Simulation summary

tetragonal InZnAg2 in I-4m2, tetragonal; r2SCAN meta-GGA; resistivity times mean free path, ρλ (in the basal plane): 10.66 10⁻¹⁶ Ω m²; resistivity times mean free path, ρλ (along c): 12.27 10⁻¹⁶ Ω m²
orthorhombic Co3Mn5 in Cmmm, orthorhombic; r2SCAN meta-GGA; plasma frequency: 2.54 eV; rms Fermi velocity: 3.50 ×10⁵ m/s; resistivity times mean free path: 28.8 ×10⁻¹⁶ Ω m²; lowest plasma frequency: 2.41 eV; highest plasma frequency: 2.73 eV; resistivity times mean free path along best axis: 26.1 ×10⁻¹⁶ Ω m²
tetragonal SnPd2Y2 in P4/mbm, tetragonal; r2SCAN meta-GGA; field gradient Vzz (Sn): 8.90 ×10²¹ V/m²; field gradient's asymmetry (Sn): 0.00
orthorhombic dipotassium sulfate in Pnma, orthorhombic; HSE06 hybrid DFT; bulk modulus: 29 GPa
HfTiVSi6 in Cm; DFT (PBEsol); lowest optical phonon at the zone centre (negative if imaginary): 91.75 cm⁻¹; electron-phonon coupling constant λ: 0.574; electrons' mean free path at 300 K: 5.036 nm
orthorhombic Mn2HfB4 in Immm, orthorhombic; r2SCAN meta-GGA; formation energy: -0.63 eV/atom
orthorhombic IrSc2BiO8 in Cmmm, orthorhombic; r2SCAN meta-GGA; distance to the next valence band of its spin: 0.18 eV
orthorhombic GaAg2BaO4 in I222, orthorhombic; r2SCAN meta-GGA; nearest neighbours (Ga–O): 1.87 Å; nearest neighbours (Ag–O): 2.15 Å; nearest neighbours (Ba–O): 2.80 Å
β-cobalt monoaluminide, +3.6% shear strain between [110] and [001]; HISS; lowest optical phonon at the zone centre (negative if imaginary): 325.8 cm⁻¹
triclinic AlCu2Ba2F12 in P-1, triclinic; r2SCAN meta-GGA; largest spin moment within a sphere: 1.02 μB
tetragonal PdNiCaSi2 in I-4m2, tetragonal; r2SCAN meta-GGA; mean interband ε2 from 800 to 2500 nm: 31
ZnTe in F-43m, at 300 K; r2SCAN+rVV10; cubic forces at classical thermal displacements percent of harmonic: 21; four phonon percent of heat carrying phonons scattering: 26; tunnelling percent of conductivity: 1
orthorhombic GaZn3La2 in Fmmm, orthorhombic; r2SCAN meta-GGA; permittivity at 633 nm (ε1): -2.9; permittivity at 633 nm (ε2): 16
h-MgO in P63/mmc, +1.5% biaxial strain in the (11-20) plane; r2SCAN meta-GGA; energy relative to the unstrained cell: 2.948 meV/atom; mean in-plane stress, positive in tension: 3.057 GPa
TaMoFe4 in F-43m; r2SCAN meta-GGA; site moments (Ta): -0.26 μB; site moments (Mo): 0.44 μB; site moments (Fe): 2.53 μB
Ba6Pd2HBr3 in C2/m; r2SCAN+rVV10; resistivity times mean free path along worst axis: 72.2 ×10⁻¹⁶ Ω m²
Hf8C4ON3 in R-3m; r2SCAN meta-GGA; volume: 12.1 Å³/atom
Ca3Se2S in P-3m1, at 300 K; r2SCAN+rVV10; frequency below which heat is carried (50%): 80 cm-1; frequency below which heat is carried (90%): 157 cm-1
rhombohedral Sn4Ti6Zr in R-3m, rhombohedral; r2SCAN meta-GGA; log moment slope with log volume: 2.52; hydrostatic bulk modulus: 108 GPa
triclinic Al11O15N in P1, triclinic; r2SCAN meta-GGA; elastic constant (C44): 177 GPa; elastic constant (C55): 165 GPa; elastic constant (C66): 85.0 GPa; elastic constant (C14): -0.6 GPa; elastic constant (C15): 20.9 GPa; elastic constant (C16): 1.0 GPa
K6GaBi3 in P21/m; r2SCAN+rVV10; calculated least direct gap: 0.31 eV; calculated band gap with spin-orbit coupling: 0.10 eV
monoclinic Zn3Ni2Y2 in C2/m, monoclinic; r2SCAN meta-GGA; bulk modulus: 95 GPa
orthorhombic PdY in Cmcm, orthorhombic; r2SCAN meta-GGA; plasma energy in r2SCAN: 4.77 eV; resistivity at 300 K of a square wire 8 nm wide in r2SCAN: 19.0 μΩ cm; phonon-limited resistivity at 77 K by Ziman's formula in r2SCAN: 3.07 μΩ cm; Drude lifetime of the electrons at 300 K in r2SCAN: 13.8 fs; rise of the phonon-limited resistivity with temperature at 300 K in r2SCAN: 0.347 % per K; ratio of the highest to the lowest resistivity by direction in r2SCAN: 2.50
tetragonal Fe2ThAs2 in I4/mmm, tetragonal; r2SCAN meta-GGA; bulk modulus: 116 GPa
monoclinic TiCuTeO6 in C2, monoclinic; r2SCAN meta-GGA; bulk modulus: 118 GPa
monoclinic Nb2ScO6 in P21/c, monoclinic, neutral scandium monovacancy, Sc-rich; r2SCAN meta-GGA; unrelaxed formation energy: 7.18 eV
triclinic V3RuS6 in P-1, triclinic; r2SCAN meta-GGA; nearest neighbours (V–S): 2.35 Å; nearest neighbours (Ru–S): 2.38 Å
orthorhombic Cu10SrO6 in Aea2, orthorhombic, temperature: 300; r2SCAN+U; lattice thermal conductivity in its best direction at 300 K by the Boltzmann equation in r2SCAN+U: 1.11 W/(m K); mean lattice thermal conductivity with one isotope of each element at 300 K by the Boltzmann equation in r2SCAN+U: 0.97 W/(m K); share of the heat-carrying phonons' scattering that is by four-phonon collisions at 300 K by the Boltzmann equation in r2SCAN+U: 19.7 %; free path beyond which half of the heat is carried at 300 K by the Boltzmann equation in r2SCAN+U: 13.6 nm; lattice thermal conductivity along a at 300 K by the Boltzmann equation in r2SCAN+U: 0.96 W/(m K); lattice thermal conductivity along b at 300 K by the Boltzmann equation in r2SCAN+U: 0.84 W/(m K)
MnAlSi in I4mm, Si vacancy; r2SCAN with HSE06 band edges (remark: further charges may be stable); transition level above valence band (-3/-4): 1.29 eV; transition level below conduction band (-3/-4): 0.75 eV
TaCo2Ru in P4/mmm, 99Ru Mössbauer spectrum; r2SCAN meta-GGA; isomer shift against Ru metal (Ru): 0.03 mm/s; quadrupole coupling (Ru): -0.08 mm/s; field gradient Vzz (Ru): -0.99 ×10²¹ V/m²; field gradient's asymmetry (Ru): 0.00
rhombohedral magnesium zirconium trioxide in R-3, rhombohedral, holes; r2SCAN + SOC; Seebeck coefficient at 900 K (doping 1e+18 per cm³): 903 μV/K; Seebeck coefficient at 900 K (doping 1e+19 per cm³): 704 μV/K; Seebeck coefficient at 900 K (doping 1e+20 per cm³): 506 μV/K; Seebeck coefficient at 900 K (doping 1e+21 per cm³): 308 μV/K
tetragonal lanthanum silver oxysulfide in P4bm, tetragonal; r2SCAN meta-GGA; rms displacement along one axis at 298 K (Ag): 0.156 Å; rms displacement along one axis at 298 K (La): 0.080 Å; rms displacement along one axis at 298 K (O): 0.087 Å; rms displacement along one axis at 298 K (S): 0.106 Å